formula	space group	case	theory	remark	E_form (E_F at midgap) [eV]
BiGeTe3	P-31m	Br on Te's site, in the growth that favours it most	r²SCAN+rVV10 with HSE06 band edges	-	0.70
GeTe2O6	#14	V_{Te}, defect formation energy minimized over growth conditions	r²SCAN with HSE06 band edges	-	4.85
SnSrO3	#74	Li_{Sr}, defect formation energy minimized over growth conditions	r²SCAN with HSE06 band edges	The perfect crystal gains by a distortion that a defect or a carrier set off in another calculation, so it is probably unstable at 0 K, and these numbers are for the undistorted form	1.70
zinc-blende ZnTe	-	N_{Te}, defect formation energy minimized over growth conditions	r²SCAN+rVV10 with HSE06 band edges	-	1.56
PtN2	#205	C_{N}, chemical potentials set by the host's decomposition products	r²SCAN with HSE06 band edges	-	0.19
chalcopyrite CuGaS2	I-42d	Cu vacancy, in the growth that favours it most	r²SCAN with HSE06 band edges	-	-0.45
weberite-type TaY3O7	#20	H_{i}, defect formation energy minimized over growth conditions	r²SCAN with HSE06 band edges	-	0.77
B1 MgS	-	Sc_{Mg}, defect formation energy minimized over growth conditions	r²SCAN with HSE06 band edges	further charges may be stable	-0.61
Hf3Ba2O8	#12	H_{i}, defect formation energy minimized over growth conditions	r²SCAN with HSE06 band edges	-	0.76
BiYO4	#13	Mg_{Y}, chemical potentials set by the host's decomposition products	r²SCAN with HSE06 band edges	further charges may be stable	2.15
Y3CuGeS7	P63	Sb on Ge's site, in the growth that favours it most	r²SCAN with HSE06 band edges	-	1.29
PbFCl-type NdOCl	-	Nd_{i}, defect formation energy minimized over growth conditions	r²SCAN with HSE06 band edges	-	3.41